elpasolite K2NaAlH6 / r2SCAN / highest zero-field quadrupole resonance frequency of the H nuclei: 0.034 MHz
Cs2NaUCl6 (Fm-3m) / r2SCAN+U / highest zero-field quadrupole resonance frequency of the Cl nuclei: 2.39 MHz
C14H24Cl12MnN8Nb6 (Fm-3m) / r2SCAN+rVV10 / highest zero-field quadrupole resonance frequency of the Cl nuclei: 8.21 MHz
quadruple perovskite SmCu3Mn4O12 (Im-3) / r2SCAN+U / highest zero-field quadrupole resonance frequency of the O nuclei: 1.37 MHz